{"compound": "Mg4RuGa5", "space_group": "I4mm", "system": "99Ru Mössbauer spectrum", "method": "r2SCAN meta-GGA", "isomer shift against Ru metal (Ru) [mm/s]": -0.31, "quadrupole coupling (Ru) [mm/s]": -0.29, "field gradient Vzz (Ru) [×10²¹ V/m²]": -3.68, "field gradient's asymmetry (Ru)": 0.00}
{"compound": "NiRuSbO6", "space_group": "P-31c", "system": "99Ru Mössbauer spectrum", "method": "r2SCAN meta-GGA", "isomer shift against Ru metal (Ru) [mm/s]": 0.04, "quadrupole coupling (Ru) [mm/s]": 0.16, "field gradient Vzz (Ru) [×10²¹ V/m²]": 2.11, "field gradient's asymmetry (Ru)": 0.21}
{"compound": "HfTiFeRu", "space_group": "P4mm", "system": "99Ru Mössbauer spectrum", "method": "r2SCAN meta-GGA", "isomer shift against Ru metal (Ru) [mm/s]": 0.01, "quadrupole coupling (Ru) [mm/s]": 0.08, "field gradient Vzz (Ru) [×10²¹ V/m²]": 1.04, "field gradient's asymmetry (Ru)": 0.00}
{"compound": "Nb2Mn3Ru", "space_group": "P6_3/mmc", "system": "99Ru Mössbauer spectrum", "method": "r2SCAN meta-GGA", "isomer shift against Ru metal (Ru) [mm/s]": 0.19, "quadrupole coupling (Ru) [mm/s]": -0.21, "field gradient Vzz (Ru) [×10²¹ V/m²]": -2.66, "field gradient's asymmetry (Ru)": 0.25}
{"compound": "ScTiCoRu", "space_group": "P4mm", "system": "99Ru Mössbauer spectrum", "method": "r2SCAN meta-GGA", "isomer shift against Ru metal (Ru) [mm/s]": 0.02, "quadrupole coupling (Ru) [mm/s]": 0.21, "field gradient Vzz (Ru) [×10²¹ V/m²]": 2.67, "field gradient's asymmetry (Ru)": 0.00}
{"compound": "Sc4Ru2PtIn", "space_group": "R-3m", "system": "99Ru Mössbauer spectrum", "method": "r2SCAN meta-GGA", "isomer shift against Ru metal (Ru) [mm/s]": -0.08, "quadrupole coupling (Ru) [mm/s]": -0.12, "field gradient Vzz (Ru) [×10²¹ V/m²]": -1.49, "field gradient's asymmetry (Ru)": 0.00}
{"compound": "Ru2TiGe", "space_group": "P4/mmm", "system": "99Ru Mössbauer spectrum", "method": "r2SCAN meta-GGA", "isomer shift against Ru metal (Ru) [mm/s]": -0.41, "quadrupole coupling (Ru) [mm/s]": 0.30, "field gradient Vzz (Ru) [×10²¹ V/m²]": 3.91, "field gradient's asymmetry (Ru)": 0.59}
{"compound": "RuIr", "space_group": "Pmmn", "system": "99Ru Mössbauer spectrum", "method": "r2SCAN meta-GGA", "isomer shift against Ru metal (Ru) [mm/s]": -0.11, "quadrupole coupling (Ru) [mm/s]": 0.00, "field gradient Vzz (Ru) [×10²¹ V/m²]": -0.028, "field gradient's asymmetry (Ru)": 0.50}
{"compound": "ScRuCuAl", "space_group": "Pmmm", "system": "99Ru Mössbauer spectrum", "method": "r2SCAN meta-GGA", "isomer shift against Ru metal (Ru) [mm/s]": -0.23, "quadrupole coupling (Ru) [mm/s]": 1.06, "field gradient Vzz (Ru) [×10²¹ V/m²]": 13.7, "field gradient's asymmetry (Ru)": 0.04}
{"compound": "Nb3MoRu", "space_group": "Cmcm", "system": "99Ru Mössbauer spectrum", "method": "r2SCAN meta-GGA", "isomer shift against Ru metal (Ru) [mm/s]": 0.08, "quadrupole coupling (Ru) [mm/s]": 0.12, "field gradient Vzz (Ru) [×10²¹ V/m²]": 1.52, "field gradient's asymmetry (Ru)": 0.83}
{"compound": "MgRuP", "space_group": "Pnma", "system": "99Ru Mössbauer spectrum", "method": "r2SCAN meta-GGA", "isomer shift against Ru metal (Ru) [mm/s]": -0.37, "quadrupole coupling (Ru) [mm/s]": -0.21, "field gradient Vzz (Ru) [×10²¹ V/m²]": -2.73, "field gradient's asymmetry (Ru)": 0.62}
{"compound": "AuRuTe4", "space_group": "P2/m", "system": "99Ru Mössbauer spectrum", "method": "r²SCAN+rVV10", "isomer shift against Ru metal (Ru) [mm/s]": -0.55, "quadrupole coupling (Ru) [mm/s]": 0.26, "field gradient Vzz (Ru) [×10²¹ V/m²]": 3.39, "field gradient's asymmetry (Ru)": 0.74}